Computed values

[GGA-PBEsol] MgZn2 in C2/c: volume of the conventional unit cell (Z = 4) = 193.3 Å³
[LDA] Na6ZnSn2 in C2/m: volume of the conventional unit cell = 462.5 Å³, number of formula units Z = 2, volume per atom = 25.70 Å³
[r²SCAN] ScCuGe in P-62m: volume of the conventional unit cell = 144.9 Å³, number of atoms in the cell = 9
[MACE-MPA-0 (machine-learned potential)] Co2Ir in I4/mcm: volume of the conventional unit cell = 161.5 Å³, number of atoms in the cell = 12